Compound; Space group; Theory; Result
LaMg2Sn2; I4/mmm; r²SCAN; "nearest neighbours (Sn–Sn) 2.86 Å; nearest neighbours (Mg–Sn) 2.89 Å; nearest neighbours (La–Sn) 3.54 Å"
Li2Fe3SbO8; P6_3mc, no. 186; r2SCAN+U; "nearest neighbours (Li–O) 1.80 Å; nearest neighbours (Fe–O) 1.95 Å; nearest neighbours (Sb–O) 1.99 Å"
NbB2; I4_1/amd, no. 141; r²SCAN; "nearest neighbours (B–B) 1.80 Å; nearest neighbours (Nb–B) 2.41 Å"
RbLuMgSe3; Cmcm, no. 63; r2SCAN+rVV10; "nearest neighbours (Mg–Se) 2.51 Å; nearest neighbours (Lu–Se) 2.84 Å; nearest neighbours (Rb–Se) 3.44 Å"
chlorothionite (K2Cu(SO4)Cl2); -; r2SCAN+U; "nearest neighbours (S–O) 1.46 Å; nearest neighbours (Cu–O) 2.01 Å; nearest neighbours (Cu–Cl) 2.24 Å; nearest neighbours (K–O) 2.72 Å"
LaAu4Ga; Cmcm, no. 63; r²SCAN; "nearest neighbours (Au–Ga) 2.57 Å; nearest neighbours (Au–Au) 2.76 Å; nearest neighbours (La–Au) 3.07 Å"
NdPdScSe3; P21/m; r²SCAN; "nearest neighbours (Pd–Se) 2.54 Å; nearest neighbours (Sc–Se) 2.68 Å; nearest neighbours (Nd–Se) 2.98 Å"
Ca4LaAu5; P4/mmm, no. 123; r²SCAN; "nearest neighbours (Ca–Au) 3.13 Å; nearest neighbours (La–Au) 3.20 Å"
Cs3TbF6; Fm-3m; r²SCAN; "nearest neighbours (Tb–F) 2.18 Å; nearest neighbours (Cs–F) 2.80 Å"
Cs4MnAs2S8; P-1; r2SCAN+rVV10; "nearest neighbours (As–S) 2.13 Å; nearest neighbours (Mn–S) 2.59 Å; nearest neighbours (Cs–S) 3.34 Å"
CsZnAmTe3; Cmcm, no. 63; r2SCAN+rVV10; "nearest neighbours (Zn–Te) 2.64 Å; nearest neighbours (Am–Te) 3.12 Å; nearest neighbours (Cs–Te) 3.79 Å"
Ba3Fe2WO9; P6_3mc, no. 186; r2SCAN+U; "nearest neighbours (W–O) 1.90 Å; nearest neighbours (Fe–O) 1.91 Å; nearest neighbours (Ba–O) 2.85 Å"